Simulation summary

Zr4CuAg (No. 123) by r2SCAN => mean imaginary dielectric constant ε₂ due to interband transitions at wavelengths of 800 to 2500 nm 40
ThBiSb (No. 129) by r²SCAN+rVV10 => mean imaginary dielectric constant ε₂ due to interband transitions at wavelengths of 800 to 2500 nm 20
Hf2CuGe2 (C2/m) by r2SCAN => mean imaginary dielectric constant ε₂ due to interband transitions at wavelengths of 800 to 2500 nm 27
MoRh4Zn3 (No. 123) by r2SCAN => mean imaginary dielectric constant ε₂ due to interband transitions at wavelengths of 800 to 2500 nm 35
BaAu (No. 221) by r2SCAN => mean imaginary dielectric constant ε₂ due to interband transitions at wavelengths of 800 to 2500 nm 3.7
Ta5GeSi2 (I4/mcm) by r2SCAN => mean imaginary dielectric constant ε₂ due to interband transitions at wavelengths of 800 to 2500 nm 38
YMg2Ag4Zn (No. 166) by r2SCAN => mean imaginary dielectric constant ε₂ due to interband transitions at wavelengths of 800 to 2500 nm 38
Ba2Pd3P (No. 25) by r2SCAN => mean imaginary dielectric constant ε₂ due to interband transitions at wavelengths of 800 to 2500 nm 19